Calculated properties

Calculations on a dilute P solute in Ta3Ge in I-4 with r2SCAN (remark: it replaces Ge) yield a heat of solution ΔH_sol at the solubility limit of 0.09 eV and a relaxation volume ΔV_rel of -4.3 Å³ per solute atom. Calculations on a dilute Co impurity in D022 TiAl3 with r2SCAN (remark: it replaces Ti) yield a heat of solution ΔH_sol at the solubility limit of 1.24 eV, a relaxation volume ΔV_rel of -7.2 Å³ per solute atom and an impurity magnetic moment of 1.3 μB. Calculations on a dilute Si impurity in V3GeN in Cmcm with r2SCAN (remark: it replaces Ge) yield a heat of solution ΔH_sol at the solubility limit of 0.10 eV and a relaxation volume ΔV_rel of -2.0 Å³ per solute atom. With r2SCAN, we obtain for a dilute Cu impurity in A15 Nb3Al in Pm-3n (remark: it replaces Al) a heat of solution ΔH_sol at the solubility limit of 0.17 eV and a relaxation volume ΔV_rel of -3.0 Å³ per solute atom. With r2SCAN, we obtain for a dilute Se impurity in Sr2Bi2Ti2OF2 in I4/mmm (remark: it replaces Bi) a heat of solution ΔH_sol at the solubility limit of 0.69 eV and a relaxation volume ΔV_rel of -6.2 Å³ per solute atom. Calculations on a dilute Ir solute in Ti2AlC MAX phase in P63/mmc with r2SCAN (remark: it replaces Al) yield a heat of solution ΔH_sol at the solubility limit of 1.76 eV and a relaxation volume ΔV_rel of -5.0 Å³ per solute atom. Calculations on a dilute Zr impurity in anti-ThCr2Si2-type Gd2BiO2 with r2SCAN (remark: it replaces Gd) yield a heat of solution ΔH_sol at the solubility limit of -0.08 eV and a relaxation volume ΔV_rel of -9.1 Å³ per solute atom. Calculations on a dilute Ta impurity in alpha-WSi2 with r2SCAN (remark: it replaces W) yield a heat of solution ΔH_sol at the solubility limit of 0.28 eV and a relaxation volume ΔV_rel of 2.7 Å³ per solute atom. With r2SCAN, we obtain for a dilute Ir impurity in TiV3N4 in Pm-3m (remark: it replaces V) a heat of solution ΔH_sol at the solubility limit of 3.62 eV and a relaxation volume ΔV_rel of 3.5 Å³ per solute atom. Calculations on a dilute Ga impurity in Ir3Ge7 in Im-3m with r2SCAN (remark: it replaces Ge) yield a heat of solution ΔH_sol at the solubility limit of -0.08 eV and a relaxation volume ΔV_rel of -0.4 Å³ per solute atom. With r2SCAN, we obtain for a dilute In impurity in WCo3 in P-6m2 (remark: it replaces Co; Another defect let the crystal relax to a form that is 4 meV per atom lower, so the crystal may be unstable, though in a metal so small a gain may come from the sampling of k-points) a heat of solution ΔH_sol at the solubility limit of 0.03 eV and a relaxation volume ΔV_rel of 10.2 Å³ per solute atom. Calculations on a dilute Sr impurity in WMo in Fd-3m with r2SCAN (remark: it replaces Mo) yield a heat of solution ΔH_sol at the solubility limit of 5.50 eV, a relaxation volume ΔV_rel of 8.4 Å³ per solute atom and a vacancy–solute binding energy at the most strongly binding neighbor site of 1.30 eV. With r2SCAN, we obtain for a dilute P impurity in hexagonal YSi2 (remark: it replaces Si) a heat of solution ΔH_sol at the solubility limit of 1.46 eV, a relaxation volume ΔV_rel of 4.4 Å³ per solute atom and a vacancy–solute binding energy at the most strongly binding neighbor site of 0.17 eV. With r2SCAN, we obtain for a dilute Sn impurity in FeAl6 in Cmcm (remark: it replaces Al) a heat of solution ΔH_sol at the solubility limit of 1.26 eV and a relaxation volume ΔV_rel of 7.7 Å³ per solute atom. Calculations on a dilute Mg impurity in ScAg2Al in Fm-3m with r2SCAN (remark: it replaces Al) yield a heat of solution ΔH_sol at the solubility limit of 0.27 eV, a relaxation volume ΔV_rel of 4.6 Å³ per solute atom and a vacancy–solute binding energy at the most strongly binding neighbor site of -0.09 eV. With r2SCAN, we obtain for a dilute Mo impurity in Mg2Pt in I4/mcm (remark: it replaces Mg) a heat of solution ΔH_sol at the solubility limit of 2.22 eV, a relaxation volume ΔV_rel of -3.8 Å³ per solute atom and an impurity magnetic moment of 2.1 μB. With r2SCAN, we obtain for a dilute Ga impurity in Ti5Si3 in P6_3/mcm (remark: it replaces Si) a heat of solution ΔH_sol at the solubility limit of 0.03 eV and a relaxation volume ΔV_rel of 2.6 Å³ per solute atom. Calculations on dilute substitutional B on the Si site in LaRh3Si2 in Imma with r2SCAN yield a heat of solution ΔH_sol at the solubility limit of 0.58 eV and a relaxation volume ΔV_rel of -7.5 Å³ per solute atom. Calculations on a dilute S impurity in B2 RuSi with r2SCAN (remark: it replaces Si) yield a heat of solution ΔH_sol at the solubility limit of 2.39 eV and a relaxation volume ΔV_rel of 2.2 Å³ per solute atom.